Simulation summary

## Fe₃RhAs₄ (Pm, monoclinic)
r²SCAN results
DOS at EF: 0.37 per eV per atom

## CuNb₂Te₄ (P3m1, trigonal)
r²SCAN+rVV10 results
DOS at EF: 0.48 per eV per atom

## La6GeP2Se3 (C2/m)
r²SCAN+rVV10 results
DOS at EF: 0.34 per eV per atom

## Ca₂Fe₂Co₃C₄ (Fmmm, orthorhombic)
r²SCAN results
DOS at EF: 0.16 per eV per atom

## CoRh₂Al₈ (Immm, orthorhombic)
r²SCAN results
DOS at EF: 0.26 per eV per atom

## Cu4MnS4 (I-42m)
r²SCAN results
DOS at EF: 0.37 per eV per atom

## YRhGa₄Al (P4/mmm, tetragonal)
r²SCAN results
DOS at EF: 0.26 per eV per atom

## TaMoFe4 (F-43m)
r²SCAN results
DOS at EF: 0.55 per eV per atom